{"formula": "Cs2MnS2", "sg": "Ibam", "xc": "PBE", "conventional cell volume (Z = 4) [Å³]": 680.1, "volume per atom [Å³]": 34.00}
{"formula": "Li2AlGaSe4", "sg": "I-4", "xc": "HSE06", "unit cell volume [Å³]": 372.5, "number of formula units Z": 2}
{"formula": "Sn4SiC4Ge", "sg": "I-4", "xc": "PBE", "volume of the unit cell [Å³]": 339.2, "number of atoms in the cell": 20}
{"formula": "hexagonal GeO2", "xc": "r2SCAN", "volume of the conventional unit cell [Å³]": 122.4, "number of atoms in the cell": 9, "volume per atom [Å³]": 13.61}
{"formula": "K3ErOs2O9", "sg": "P-3m1", "xc": "r2SCAN", "conventional cell volume (15 atoms) [Å³]": 193.5}
{"formula": "Ta4Cr3", "sg": "P6/mmm", "xc": "r2SCAN", "volume of the unit cell [Å³]": 108.1, "number of atoms in the cell": 7}
{"formula": "cubic Laves phase ScAl2", "xc": "PBE", "conventional cell volume [Å³]": 436.7, "number of atoms in the cell": 24}
{"formula": "Cs2In4O7", "sg": "P-31m", "xc": "r2SCAN+rVV10", "unit cell volume (13 atoms) [Å³]": 209.6}
{"formula": "Ta2Nb3", "sg": "R-3m", "xc": "PBEsol", "volume of the unit cell (hexagonal axes) [Å³]": 263.6, "number of atoms in the cell": 15}
{"formula": "ZnNiF5", "sg": "P21/c", "xc": "r2SCAN+U", "conventional cell volume [Å³]": 317.5, "number of atoms in the cell": 28}
{"formula": "NaGe3P3", "sg": "Pmc21", "xc": "PBE", "unit cell volume (Z = 2) [Å³]": 328.6}
{"formula": "CuAu2AsTe4", "sg": "I-42m", "xc": "r2SCAN", "conventional cell volume [Å³]": 468.9, "number of formula units Z": 2}